formula & symmetry & method & remark & result \\
\hline
monoclinic Y$_{10}$O$_{9}$(O$_{2}$)$_{6}$ & C2/m, monoclinic & r2SCAN+rVV10 & - & cell volume V 1586 Å³; number of formula units Z 4 \\
tetragonal As$_{2}$S$_{2}$Te & I4/mmm, tetragonal & DFT (r2SCAN) & - & volume of the conventional unit cell 221.7 Å³; number of atoms in the cell 10; volume per atom 22.17 Å³ \\
tetragonal HfIr$_{2}$In & I4/mmm, tetragonal & OFR2 & - & unit cell volume 132.9 Å³; number of formula units Z 2 \\
monoclinic KPO$_{3}$ & P2$_{1}$/c, monoclinic & DFT (r2SCAN) & - & volume of the unit cell 300.8 Å³; number of formula units Z 4 \\
orthorhombic In$_{3}$GaP$_{3}$As & Pmm2, orthorhombic & PET-OMat-S+D3(BJ) (machine-learned potential) & - & cell volume V (8 atoms) 198.2 Å³ \\
orthorhombic WMo$_{2}$O$_{6}$ & C222, orthorhombic & DFT-PBEsol & - & unit cell volume 383.3 Å³; number of atoms in the cell 18 \\
hexagonal SnAl$_{2}$ & P6$_{2}$22, hexagonal & RPBE & - & unit cell volume 191.5 Å³; number of atoms in the cell 9 \\
Sc3SnO & P4/mbm & SevenNet-l3i5 (machine-learned potential) & doubtful & conventional cell volume 171.5 Å³; number of formula units Z 2 \\
monoclinic Fr$_{2}$Ga$_{2}$P$_{2}$O & C2/m, monoclinic & DFT-PBEsol & - & volume of the conventional unit cell 351.4 Å³; number of atoms in the cell 14; volume per atom 25.10 Å³ \\
W & - & PET-MAD-S 1.6 (machine-learned potential) & - & cell volume 31.88 Å³; number of atoms in the cell 2 \\
tetragonal Ru$_{2}$CuAl & P4/mmm, tetragonal & DFT (LDA) & - & unit cell volume (Z = 1) 49.97 Å³ \\
cubic SrCaScCuO$_{6}$ & F-43m, cubic & DFT-PBEsol & - & volume of the unit cell 466.1 Å³; number of atoms in the cell 40 \\
Al2NP & Pmc21 & DFT (r2SCAN) & - & volume of the unit cell 117.6 Å³; number of atoms in the cell 8 \\
orthorhombic Sc$_{3}$GaN$_{4}$ & Cmmm, orthorhombic & PET-MAD-S 1.6 (machine-learned potential) & - & conventional cell volume (16 atoms) 174.3 Å³ \\
rhombohedral NiO & R-3m, rhombohedral & WC & - & cell volume V (hexagonal axes) 52.80 Å³; number of atoms in the cell 6 \\
tetragonal YCr$_{9}$Si$_{2}$ & I4$_{1}$/amd, tetragonal & DFT-PBE & - & unit-cell volume 637.9 Å³; number of atoms in the cell 48; volume per atom 13.29 Å³ \\
orthorhombic Ca$_{3}$PN & Pnma, orthorhombic & r2SCAN+rVV10 & - & unit-cell volume (20 atoms) 413.0 Å³ \\
NbWS4 & Cm & GFN1-xTB (tight binding) & - & conventional cell volume 195.8 Å³; number of atoms in the cell 12; volume per atom 16.32 Å³ \\
tetragonal AgHg$_{2}$AlTe$_{4}$ & I-42m, tetragonal & hybrid DFT (HSE06) & - & unit cell volume 528.4 Å³; number of formula units Z 2 \\
tetragonal ZnAl$_{2}$GeN$_{4}$ & P-42m, tetragonal & DFT (r2SCAN) & - & unit-cell volume 86.56 Å³; number of atoms in the cell 8 \\
tetragonal TiWN & P4/nmm, tetragonal & hybrid DFT (HSE06) & - & unit cell volume (Z = 2) 70.73 Å³ \\
ErNd$_{6}$Te$_{8}$ & Fm$\bar{3}$m & r2SCAN+rVV10 & - & volume of the conventional unit cell (60 atoms) 2006 Å³; volume per atom 33.43 Å³ \\
rhombohedral Ca$_{6}$CoNiTi$_{2}$O$_{12}$ & R32, rhombohedral & rigid-ion Morse (force field) & - & unit cell volume (hexagonal axes) 802.0 Å³; number of atoms in the cell 66 \\
tetragonal Fe$_{3}$Pd & P4/mmm, tetragonal & DFT (r2SCAN) & - & cell volume 51.20 Å³; number of atoms in the cell 4 \\
ZnSe & - & DFT (LDA) & - & cell volume 177.8 Å³; number of atoms in the cell 8; volume per atom 22.23 Å³ \\
tetragonal AgSn$_{2}$ & I4/mmm, tetragonal & PET-MAD-S 1.6 (machine-learned potential) & - & cell volume V 140.2 Å³; number of atoms in the cell 6 \\
monoclinic VCuTe$_{2}$ & P2$_{1}$/m, monoclinic & DFT (r2SCAN) & - & cell volume 184.3 Å³; number of atoms in the cell 8 \\
orthorhombic SiO$_{2}$ & Pna2$_{1}$, orthorhombic & WC & - & unit cell volume 162.0 Å³; number of atoms in the cell 12 \\
Hf3Pt3Sb4 & I-43d & DFT (r2SCAN) & - & unit-cell volume 831.2 Å³; number of formula units Z 4 \\
tetragonal Rb$_{2}$K$_{2}$OBr$_{2}$ & I4/mmm, tetragonal & hybrid DFT (HSE06) & - & conventional cell volume 474.1 Å³; number of formula units Z 2 \\
monoclinic Cd$_{15}$TcO$_{8}$Te$_{8}$ & C2, monoclinic & DFT (r2SCAN) & - & unit cell volume (64 atoms) 1499 Å³ \\
tetragonal ZnAl$_{2}$O$_{4}$ & I4/mmm, tetragonal & PET-MAD-S 1.6 (machine-learned potential) & - & volume of the unit cell (14 atoms) 145.2 Å³ \\